{"formula": "La2Ag2In3", "sg": "Cmcm", "xc": "r2SCAN meta-GGA", "formation energy relative to the convex hull [meV/atom]": 68, "cohesive energy E_c [eV atom⁻¹]": 3.45, "electronic DOS g(E_F) [per eV per atom]": 0.87, "bare Sommerfeld coefficient [mJ/(mol K²)]": 14.42, "volumetric mass density [g/cm^3]": 7.47}
{"formula": "TiZrTe", "sg": "Pnma", "xc": "r2SCAN meta-GGA", "formation energy relative to the convex hull [meV/atom]": 0.0, "cohesive energy E_c [eV atom⁻¹]": 4.91, "electronic DOS g(E_F) [per eV per atom]": 0.42, "bare Sommerfeld coefficient [mJ/(mol K²)]": 2.97, "volumetric mass density [g/cm^3]": 7.28, "formation energy per atom including spin-orbit coupling [eV atom⁻¹]": -0.687}